Simulation summary

[PBEsol] monoclinic Ba2InSnAs (P21/m): conventional cell volume (Z = 2) = 337.7 Å³
[r²SCAN] hexagonal Zr5Pb3Sn (P63/mcm): conventional cell volume = 415.1 Å³, number of formula units Z = 2
[PBEsol] cubic perovskite strontium tin oxide: unit cell volume (5 atoms) = 67.12 Å³
[HSE06] AcOBr (P4/nmm): unit-cell volume (6 atoms) = 140.7 Å³, volume per atom = 23.45 Å³
[PET-OMat (a learned potential that was trained on PBE), at its own relaxed structure and not DFT's] orthorhombic Mg2Cu (Fddd): volume of the unit cell (48 atoms) = 865.0 Å³, volume per atom = 18.02 Å³
[r²SCAN] monoclinic K2BaZn2O4 (C2/m): unit cell volume (Z = 2) = 324.4 Å³, volume per atom = 18.02 Å³
[rev-vdW-DF2] monoclinic InGa2Te4 (Pm): conventional cell volume (Z = 2) = 422.5 Å³
[PBEsol] rhombohedral Sc3GaO6 (R3): cell volume V (hexagonal axes, Z = 3) = 333.2 Å³
[r²SCAN] orthorhombic SrCa2O3 (Immm): unit cell volume (Z = 2) = 179.2 Å³
[PBEsol] LiNbO3-type zinc metatitanate (R3c): unit-cell volume (hexagonal axes) = 306.6 Å³, number of atoms in the cell = 30, volume per atom = 10.22 Å³
[HSE06] trigonal Mg2H2Te (P-3m1): unit cell volume = 84.20 Å³, number of formula units Z = 1
[r2SCAN+rVV10] trigonal ordered WTe1.5Se0.5 (P3m1): unit cell volume = 145.9 Å³, number of atoms in the cell = 6
[r²SCAN] triclinic Si6CSn4Ge (P1): conventional cell volume (12 atoms) = 269.8 Å³
[SevenNet-0 (machine-learned potential)] rhombohedral Na3LiTa4O12 (R32): unit cell volume (hexagonal axes) = 716.2 Å³, number of formula units Z = 3
[LDA] CaPbTe2 (Cmmm): unit cell volume (Z = 2) = 250.5 Å³
[PBE] orthorhombic Nb2TiC3 (Immm): unit cell volume = 130.9 Å³, number of formula units Z = 2
[PBE+U] monoclinic Cu6V2O7 (P21/c): volume of the unit cell (30 atoms) = 376.5 Å³
[PET-MAD-S 1.6 (machine-learned potential)] tetragonal CuO (copper(II) oxide) (P42/mmc): unit-cell volume (4 atoms) = 42.70 Å³, volume per atom = 10.68 Å³
[r²SCAN] orthorhombic K2CoMn2S4 (C222): conventional cell volume = 409.7 Å³, number of formula units Z = 2
[PBE+D3(BJ)] α-magnesium dichloride (R-3m): volume of the unit cell (hexagonal axes) = 198.4 Å³, number of formula units Z = 3, volume per atom = 22.04 Å³
[PBE] rhombohedral ZrCo3Si7 (R-3c): conventional cell volume (hexagonal axes, 66 atoms) = 861.3 Å³
[r²SCAN] monoclinic Li2Ba2ThS5 (C2/m): cell volume (Z = 2) = 502.9 Å³
[rev-vdW-DF2] cubic HgTe (mercuric telluride) (F-43m): volume of the conventional unit cell (Z = 4) = 286.9 Å³, volume per atom = 35.86 Å³
[r²SCAN] orthorhombic Cr2CoIr (Pmm2): unit cell volume (4 atoms) = 51.36 Å³